First-principles data

Zr<sub>2</sub>Pd<sub>9</sub>In [I4mm, No. 107] / r2SCAN / V/N: 16.0 Å3/atom
InAsS4 [I-4] / r2SCAN+rVV10 / calculated smallest direct gap: 2.57 eV